DFT results

Q: What does RPBE give for the (110) surface of Mn2FeGe (F-43m) (remark: relaxed again to a volume 8% smaller than its try's)?
A: The RPBE adsorption energy of N is -0.99 eV.

Task: estimate the RPBE result for a (110)-oriented surface of L21 Ni2TaGa.
Answer: RPBE adsorption energy of N -1.91 eV